Calculated properties

| crystal | symmetry | case | functional | median mean free path (MFP) of heat-conducting phonons [nm] | v_median of heat-carrying phonons [km/s] | median lifetime of heat-carrying phonons [ps] |
|---|---|---|---|---|---|---|
| In6Se3S2 | R-3m | absolute temperature 300 K | r²SCAN+rVV10 | 3.5 | 1.3 | 2.6 |